Within DFT (r2SCAN), MgAu2Zn4 (No. 136) is found to have a plasma frequency of 6.71 eV, a rms Fermi velocity of 11.1 ×10⁵ m/s, a resistivity times mean free path of 12.7 ×10⁻¹⁶ Ω m², a lowest plasma frequency of 6.30 eV, a highest plasma frequency of 7.46 eV and a resistivity times mean free path along best axis of 10.8 ×10⁻¹⁶ Ω m². Within DFT (r2SCAN), VCo6Ga5 (No. 65) is found to have a plasma frequency of 2.47 eV, a rms Fermi velocity of 2.80 ×10⁵ m/s, a resistivity times mean free path of 24.3 ×10⁻¹⁶ Ω m², a lowest plasma frequency of 2.29 eV, a highest plasma frequency of 2.67 eV and a resistivity times mean free path along best axis of 19.5 ×10⁻¹⁶ Ω m². La2Cu3AuGe4 (No. 115) was studied in DFT (r2SCAN), where its plasma frequency equals 3.95 eV, its rms Fermi velocity equals 5.81 ×10⁵ m/s, its resistivity times mean free path equals 19.5 ×10⁻¹⁶ Ω m², its lowest plasma frequency equals 3.52 eV, its highest plasma frequency equals 4.15 eV and its resistivity times mean free path along best axis equals 17.2 ×10⁻¹⁶ Ω m². Ti2TaRh (P4/mmm) was studied in DFT (r2SCAN), where its plasma frequency equals 4.58 eV, its rms Fermi velocity equals 3.87 ×10⁵ m/s, its resistivity times mean free path equals 9.84 ×10⁻¹⁶ Ω m², its lowest plasma frequency equals 2.74 eV, its highest plasma frequency equals 5.26 eV and its resistivity times mean free path along best axis equals 7.65 ×10⁻¹⁶ Ω m². SrPd4Al8 (I4/mmm) was studied in DFT (r2SCAN), where its plasma frequency equals 4.49 eV, its rms Fermi velocity equals 7.39 ×10⁵ m/s, its resistivity times mean free path equals 18.9 ×10⁻¹⁶ Ω m², its lowest plasma frequency equals 3.84 eV, its highest plasma frequency equals 4.78 eV and its resistivity times mean free path along best axis equals 17.2 ×10⁻¹⁶ Ω m². Within DFT (r2SCAN), Y6AgAl (No. 139) is found to have a plasma frequency of 1.94 eV, a rms Fermi velocity of 2.64 ×10⁵ m/s, a resistivity times mean free path of 38.7 ×10⁻¹⁶ Ω m², a lowest plasma frequency of 0.55 eV, a highest plasma frequency of 2.34 eV and a resistivity times mean free path along best axis of 26.8 ×10⁻¹⁶ Ω m². Nb14MoSn (No. 123) was studied in DFT (r2SCAN), where its plasma frequency equals 5.10 eV, its rms Fermi velocity equals 3.92 ×10⁵ m/s, its resistivity times mean free path equals 8.07 ×10⁻¹⁶ Ω m², its lowest plasma frequency equals 5.05 eV, its highest plasma frequency equals 5.19 eV and its resistivity times mean free path along best axis equals 7.54 ×10⁻¹⁶ Ω m². TaPdPt3 (No. 15) was studied in DFT (r2SCAN), where its plasma frequency equals 3.55 eV, its rms Fermi velocity equals 3.32 ×10⁵ m/s, its resistivity times mean free path equals 14.6 ×10⁻¹⁶ Ω m², its lowest plasma frequency equals 2.84 eV, its highest plasma frequency equals 4.18 eV and its resistivity times mean free path along best axis equals 11.6 ×10⁻¹⁶ Ω m². Ca2GaRhO6 (P21/c) was studied in DFT (r2SCAN), where its plasma frequency equals 1.30 eV, its rms Fermi velocity equals 1.47 ×10⁵ m/s, its resistivity times mean free path equals 45.2 ×10⁻¹⁶ Ω m², its lowest plasma frequency equals 1.12 eV, its highest plasma frequency equals 1.53 eV and its resistivity times mean free path along best axis equals 34.3 ×10⁻¹⁶ Ω m². La2Te (No. 63) was studied in r2SCAN+rVV10, where its plasma frequency equals 3.20 eV, its rms Fermi velocity equals 3.89 ×10⁵ m/s, its resistivity times mean free path equals 19.9 ×10⁻¹⁶ Ω m², its lowest plasma frequency equals 1.80 eV, its highest plasma frequency equals 4.54 eV and its resistivity times mean free path along best axis equals 10.7 ×10⁻¹⁶ Ω m². Within DFT (r2SCAN), SrAg2Ga (No. 62) is found to have a plasma frequency of 2.61 eV, a rms Fermi velocity of 4.21 ×10⁵ m/s, a resistivity times mean free path of 34.3 ×10⁻¹⁶ Ω m², a lowest plasma frequency of 1.78 eV, a highest plasma frequency of 3.43 eV and a resistivity times mean free path along best axis of 21.7 ×10⁻¹⁶ Ω m². Within DFT (r2SCAN), Cr3AlC (Pm-3m) is found to have a plasma frequency of 3.05 eV, a rms Fermi velocity of 3.34 ×10⁵ m/s, a resistivity times mean free path of 17.9 ×10⁻¹⁶ Ω m² and a spin polarisation of current of -46 %. MgTi4GaC2 (No. 187) was studied in DFT (r2SCAN), where its plasma frequency equals 3.70 eV, its rms Fermi velocity equals 4.22 ×10⁵ m/s, its resistivity times mean free path equals 16.1 ×10⁻¹⁶ Ω m², its lowest plasma frequency equals 1.72 eV, its highest plasma frequency equals 4.37 eV and its resistivity times mean free path along best axis equals 12.1 ×10⁻¹⁶ Ω m². Within r2SCAN+rVV10, NiInZrTe3 (No. 11) is found to have a plasma frequency of 1.85 eV, a rms Fermi velocity of 2.84 ×10⁵ m/s, a resistivity times mean free path of 42.8 ×10⁻¹⁶ Ω m², a lowest plasma frequency of 1.13 eV, a highest plasma frequency of 2.72 eV and a resistivity times mean free path along best axis of 20.6 ×10⁻¹⁶ Ω m². Within DFT (r2SCAN), Mn3Ni20P6 (No. 225) is found to have a plasma frequency of 1.51 eV, a rms Fermi velocity of 2.21 ×10⁵ m/s, a resistivity times mean free path of 51.2 ×10⁻¹⁶ Ω m² and a spin polarisation of current of 38 %. Within DFT (r2SCAN), Sr2Zn2Ga (No. 12) is found to have a plasma frequency of 3.10 eV, a rms Fermi velocity of 4.15 ×10⁵ m/s, a resistivity times mean free path of 22.8 ×10⁻¹⁶ Ω m², a lowest plasma frequency of 2.06 eV, a highest plasma frequency of 3.83 eV and a resistivity times mean free path along best axis of 15.2 ×10⁻¹⁶ Ω m². Zr5GaBi3 (No. 193) was studied in DFT (r2SCAN), where its plasma frequency equals 2.16 eV, its rms Fermi velocity equals 3.25 ×10⁵ m/s, its resistivity times mean free path equals 38.3 ×10⁻¹⁶ Ω m², its lowest plasma frequency equals 2.03 eV, its highest plasma frequency equals 2.40 eV and its resistivity times mean free path along best axis equals 33.7 ×10⁻¹⁶ Ω m². Sc3Pd3Ge2Si (No. 189) was studied in DFT (r2SCAN), where its plasma frequency equals 3.76 eV, its rms Fermi velocity equals 3.91 ×10⁵ m/s, its resistivity times mean free path equals 14.7 ×10⁻¹⁶ Ω m², its lowest plasma frequency equals 3.05 eV, its highest plasma frequency equals 4.88 eV and its resistivity times mean free path along best axis equals 9.98 ×10⁻¹⁶ Ω m². Ba3CrN3 (P63/m) was studied in DFT (r2SCAN), where its plasma frequency equals 1.27 eV, its rms Fermi velocity equals 3.44 ×10⁵ m/s, its resistivity times mean free path equals 111 ×10⁻¹⁶ Ω m², its lowest plasma frequency equals 0.35 eV, its highest plasma frequency equals 2.14 eV and its resistivity times mean free path along best axis equals 39.1 ×10⁻¹⁶ Ω m². Within DFT (r2SCAN), Sr2AuGa3Sn4 (P-4m2) is found to have a plasma frequency of 5.02 eV, a rms Fermi velocity of 9.68 ×10⁵ m/s, a resistivity times mean free path of 20.6 ×10⁻¹⁶ Ω m², a lowest plasma frequency of 1.78 eV, a highest plasma frequency of 6.01 eV and a resistivity times mean free path along best axis of 14.8 ×10⁻¹⁶ Ω m². Within DFT (r2SCAN), MoRu2Zn (No. 225) is found to have a plasma frequency of 3.09 eV, a rms Fermi velocity of 5.10 ×10⁵ m/s and a resistivity times mean free path of 26.8 ×10⁻¹⁶ Ω m². Ca2TiIr3Ge4 (No. 115) was studied in DFT (r2SCAN), where its plasma frequency equals 4.31 eV, its rms Fermi velocity equals 4.81 ×10⁵ m/s, its resistivity times mean free path equals 13.6 ×10⁻¹⁶ Ω m², its lowest plasma frequency equals 2.19 eV, its highest plasma frequency equals 5.05 eV and its resistivity times mean free path along best axis equals 10.1 ×10⁻¹⁶ Ω m². PdAgZn4 (No. 216) was studied in DFT (r2SCAN), where its plasma frequency equals 6.46 eV, its rms Fermi velocity equals 8.51 ×10⁵ m/s and its resistivity times mean free path equals 10.5 ×10⁻¹⁶ Ω m². Within DFT (r2SCAN), CaNi9Si2 (No. 141) is found to have a plasma frequency of 2.96 eV, a rms Fermi velocity of 2.12 ×10⁵ m/s, a resistivity times mean free path of 13.3 ×10⁻¹⁶ Ω m², a lowest plasma frequency of 2.84 eV, a highest plasma frequency of 3.17 eV and a resistivity times mean free path along best axis of 12.0 ×10⁻¹⁶ Ω m².